Computed values

Crystal & Symmetry & Method & Result \\
\hline
Sn3Rh4YSr2 & P-4m2, #115 & r2SCAN & unit cell volume 228.5 Å³; number of atoms in the cell 10 \\
Al5CuMoW & P4/mmm, #123 & PBE & unit cell volume (8 atoms) 118.5 Å³ \\
GaBN2 & P-6m2 & r2SCAN+D4 & unit cell volume 50.28 Å³; number of formula units Z 1 \\
Ag6AuPd & P4/mmm, #123 & r2SCAN & unit cell volume 135.8 Å³; number of formula units Z 1 \\
SnHfO4 & P-421m, #113 & SevenNet-l3i5 (machine-learned potential) & unit cell volume (Z = 2) 152.3 Å³; volume per atom 12.69 Å³ \\
rocksalt HfC & - & RPBE & unit cell volume (Z = 4) 102.0 Å³ \\
eta-Mn3W3C & - & r2SCAN & unit cell volume 1429 Å³; number of atoms in the cell 112 \\
InZn3Cu3 & P-3m1, #164 & r2SCAN & unit cell volume 996.1 Å³; number of formula units Z 10 \\
Ga4Co3Mn & I4/mmm, #139 & r2SCAN & unit cell volume 196.8 Å³; number of atoms in the cell 16 \\
KGeH3 & R3m & r2SCAN & unit cell volume (hexagonal axes) 280.8 Å³; number of formula units Z 3 \\
MoAgCaCl6 & P-31c, #163 & r2SCAN+U+rVV10 & unit cell volume (18 atoms) 442.6 Å³; volume per atom 24.59 Å³ \\
delafossite ScCuO2 & R-3m & r2SCAN & unit cell volume (hexagonal axes, 12 atoms) 153.9 Å³ \\
Pu3YCs2O12 & C2/m, #12 & r2SCAN & unit cell volume (36 atoms) 675.7 Å³ \\
CaC4O4 & I41/amd, #141 & PBEsol & unit cell volume 486.3 Å³; number of atoms in the cell 36 \\
CaAg2In4 & Pnma & r2SCAN & unit cell volume 659.4 Å³; number of formula units Z 4 \\
SnSc2Se5 & C2/m, #12 & r2SCAN+rVV10 & unit cell volume (32 atoms) 813.4 Å³; volume per atom 25.42 Å³ \\